Computed values

At the r²SCAN level, HfZr3Sn2N2 in P3m1 shows a unit cell volume of 137.0 Å³, a number of formula units Z of 1 and a volume per atom of 17.13 Å³. At the PBEsol level, CdMg2S2Te in #36 shows a cell volume V (24 atoms) of 627.5 Å³ and a volume per atom of 26.15 Å³. According to r²SCAN, O6TlW2 in #46 has a unit cell volume (36 atoms) of 549.4 Å³ and a volume per atom of 15.26 Å³. At the optB88-vdW level, GeSi2Y2 in #71 shows a volume of the unit cell of 209.0 Å³ and a number of atoms in the cell of 10. At the optPBE-vdW level, GaAl2Bi3 in P3m1 shows a conventional cell volume of 403.9 Å³ and a number of atoms in the cell of 12. At the PBEsol level, epsilon-Ti2N in P42/mnm shows a unit cell volume of 72.18 Å³ and a number of formula units Z of 2. At the PBEsol level, BC2MoTa2 in #63 shows a unit-cell volume of 257.3 Å³ and a number of atoms in the cell of 24. At the PBE+D3(BJ) level, Bi2Sb4Se3Te6 in C2/m shows a cell volume (Z = 2) of 906.3 Å³. According to PBEsol, AlInN3Y in #44 has a unit cell volume (12 atoms) of 142.1 Å³ and a volume per atom of 11.84 Å³. According to r²SCAN+U, F4ORhV in #2 has a unit cell volume of 346.1 Å³ and a number of formula units Z of 4. At the r²SCAN level, AsMg2NaS4Y2 in #12 shows a volume of the unit cell of 424.2 Å³, a number of atoms in the cell of 20 and a volume per atom of 21.21 Å³. According to TM, BePb2SSe2 in #164 has a unit-cell volume (6 atoms) of 135.4 Å³.